Computed values

formula & space group & method & result \\
\hline
Rb2LiNbS4 & P-1 & r²SCAN+rVV10 & elastic constant C$_{24}$ 2.6 GPa; elastic constant C$_{25}$ -0.3 GPa; elastic constant C$_{26}$ 1.9 GPa; elastic constant C$_{34}$ -5.5 GPa; elastic constant C$_{35}$ 0.0 GPa; elastic constant C$_{36}$ -0.4 GPa \\
BaSr6Mg & Amm2 & r²SCAN & elastic constant C$_{44}$ 0.6 GPa; elastic constant C$_{55}$ 11.6 GPa; elastic constant C$_{66}$ 11.4 GPa \\
Ca$_{2}$Cu$_{3}$ & Cmce & r²SCAN & elastic constant C$_{44}$ 23.7 GPa; elastic constant C$_{55}$ 37.8 GPa; elastic constant C$_{66}$ 22.8 GPa \\
stillwellite-type lanthanum borogermanate & P3$_{1}$ & r²SCAN & elastic constant C$_{15}$ -0.5 GPa \\
La$_{2}$Co$_{4}$GeSi$_{3}$ & P4mm & r²SCAN & elastic constant C$_{11}$ 222 GPa; elastic constant C$_{12}$ 50.8 GPa; elastic constant C$_{13}$ 79.6 GPa; elastic constant C$_{33}$ 133 GPa; elastic constant C$_{44}$ 92.2 GPa; elastic constant C$_{66}$ 78.8 GPa \\
Bi$_{11}$Co$_{2}$O$_{20}$ & P1 & r²SCAN+U & elastic constant C$_{11}$ 80.1 GPa; elastic constant C$_{12}$ 31.8 GPa; elastic constant C$_{13}$ 26.0 GPa; elastic constant C$_{22}$ 88.6 GPa; elastic constant C$_{23}$ 22.7 GPa; elastic constant C$_{33}$ 85.0 GPa \\
NiRhF$_{6}$ & R$\bar{3}$ & r²SCAN+U & elastic constant C$_{15}$ -2.0 GPa \\
Ga$_{2}$SeS$_{2}$ & Cc & r²SCAN & elastic constant C$_{46}$ -0.7 GPa \\
Y$_{3}$Ag$_{2}$Al$_{4}$ & C2/m & r²SCAN & elastic constant C$_{46}$ -2.0 GPa \\
BaCoN$_{3}$ & C2/m & r²SCAN & elastic constant C$_{11}$ 79.1 GPa; elastic constant C$_{12}$ 27.3 GPa; elastic constant C$_{13}$ 25.3 GPa; elastic constant C$_{22}$ 48.0 GPa; elastic constant C$_{23}$ 35.4 GPa; elastic constant C$_{33}$ 102 GPa \\
SrPd(SeO$_{3}$)$_{2}$ & C2/c & r²SCAN & elastic constant C$_{46}$ 11.8 GPa \\
VMn$_{6}$Al$_{5}$ & Immm & r²SCAN & elastic constant C$_{11}$ 213 GPa; elastic constant C$_{12}$ 75.6 GPa; elastic constant C$_{13}$ -7.6 GPa; elastic constant C$_{22}$ 106 GPa; elastic constant C$_{23}$ 78.7 GPa; elastic constant C$_{33}$ 215 GPa \\